DFT results

formula  space group  method  remark  magnetic moment per formula unit [μB]
TbPt2In  P63/mmc  HSE  other calculations of this phase find no net moment  6.21
tetragonal As₄CaFe₄K  P4/mmm, No. 123  r2SCAN+rVV10  -  0.00
trigonal Cs₂I₆U  P3̄m1, No. 164  PBEsol+U  another spin order may be lower  1.98
BaMg7Cd2  P6/mmm  r²SCAN  -  0.00
rhombohedral La₄SSi₂Te  R3̄m, No. 166  r2SCAN+rVV10  -  0.00
hexagonal AuBiRa  P6₃/mmc, No. 194  r2SCAN+rVV10  -  0.00
tetragonal S₃SrTeZr₂  I4/mmm, No. 139  r2SCAN+rVV10  -  0.00
monoclinic Be₂F₆KNa  Cm, No. 8  r2SCAN+rVV10  -  0.00
FeCo6Ga5  Cmmm  r²SCAN  -  0.00
orthorhombic CrFeMgO₄  Imma, No. 74  HSE  -  2.00
WCoNi2Al4  P4/mmm  LAK  another spin order may be lower  1.94
tetragonal CrFe₂NZn  P4/mmm, No. 123  GGA-PBEsol  another spin order may be lower  3.17